DFT results

Q: What does LDA give for Sr4CrMoO8 (Cmmm) (remark: another spin order may be lower)?
A: The magnetic moment per formula unit is 2.00 μB.